According to r2SCAN+rVV10 with HSE06 band edges, Se vacancy in La3YSe6 (P21/c) (site 4e at 0.26 0.68 0.08) has a (+1/+2) thermodynamic transition level above the valence band edge of 1.65 eV, a (+1/+2) thermodynamic transition level below the conduction band edge of 1.01 eV, a (0/+1) thermodynamic transition level above the valence band edge of 2.12 eV, a (0/+1) thermodynamic transition level below the conduction band edge of 0.54 eV, a (-1/0) thermodynamic transition level above the valence band edge of 2.31 eV and a (-1/0) thermodynamic transition level below the conduction band edge of 0.35 eV.
At the r2SCAN with HSE06 band edges level, a C-for-O substitution in P4ON6 (Pnnm, orthorhombic) shows a (-1/0) thermodynamic transition level above the valence band edge of 2.79 eV, a (-1/0) thermodynamic transition level below the conduction band edge of 3.22 eV, a (-2/-1) thermodynamic transition level above the valence band edge of 4.02 eV and a (-2/-1) thermodynamic transition level below the conduction band edge of 2.00 eV.